DFT results

Formula; Space group; Case; Functional; Remark; Result; experiment
AlGaBeTe4; I-4, tetragonal; biaxially strained by +1.6% in the (001) plane; r²SCAN; -; lowest optical phonon at the zone centre (negative if imaginary) 73.46 cm⁻¹; -
Ag3VS3Se; R3m; -; HSE; -; lowest optical phonon at the zone centre (negative if imaginary) 38.09 cm⁻¹; -
Sn2S2SeTe; P3m1, trigonal; +1% strain applied along the [1-100] axis; r2SCAN+D3(BJ); -; lowest optical phonon at the zone centre (negative if imaginary) 22.94 cm⁻¹; -
Pt2NbTa; C2/m, monoclinic; -; PET-MAD-S 1.6 (machine-learned potential); -; lowest optical phonon at the zone centre (negative if imaginary) 73.19 cm⁻¹; -
Al6MnLa; P4/mmm, tetragonal; -; HSE; doubtful; lowest optical phonon at the zone centre (negative if imaginary) 76.34 cm⁻¹; -
InCu2Pd; P4/mmm, tetragonal; -; MACE-MPA-0 (machine-learned potential); -; lowest optical phonon at the zone centre (negative if imaginary) 102.3 cm⁻¹; -
CoFeWSi; F-43m, cubic; -; GGA-PBEsol; -; lowest optical phonon at the zone centre (negative if imaginary) 193.9 cm⁻¹; -
ZrNbSb; I4/mmm; -; PET-MAD-S 1.6 (machine-learned potential); -; lowest optical phonon at the zone centre (negative if imaginary) 80.17 cm⁻¹; -
NiAs-type ScTe; -; -; HSE; -; lowest optical phonon at the zone centre (negative if imaginary) 121.5 cm⁻¹; -
InRu2Ti; Fm-3m, cubic; -; DFT-LDA; -; lowest optical phonon at the zone centre (negative if imaginary) 162.0 cm⁻¹; -
rhombohedral TiBaO3; R3m, rhombohedral; under an applied pressure of 8 GPa; PET-OMAD-S (machine-learned potential); -; lowest optical phonon at the zone centre (negative if imaginary) 84.79 cm⁻¹; -
C6HBr2N3O6; C2, monoclinic; under an applied pressure of 4.5 GPa; rVV10; -; lowest optical phonon at the zone centre (negative if imaginary) 51.69 cm⁻¹; -
TlKTeSe4; Cm, monoclinic; biaxially strained by +1.6% in the (001) plane; GGA-PBEsol; -; lowest optical phonon at the zone centre (negative if imaginary) 33.17 cm⁻¹; -
rhombohedral Al4C3; R-3m, rhombohedral; strained +1.8% in shear between [0001] and [11-20]; GGA-PBEsol; -; "lowest optical phonon at the zone centre (negative if imaginary) 165.7 cm⁻¹; mean electronic relative permittivity 8.103; long-wavelength refractive index (mean over directions) 2.847"; unstrained Al4C3 (R-3m): refractive index = 2.7 (at 589 nm, single value)
Bi10SrBa; C2/m, monoclinic; -; GGA-PBEsol; -; lowest optical phonon at the zone centre (negative if imaginary) 16.46 cm⁻¹; -
NbLaO4; F-43m, cubic; -; SevenNet-0+D3(BJ) (machine-learned potential); -; lowest optical phonon at the zone centre (negative if imaginary) 49.82 cm⁻¹; -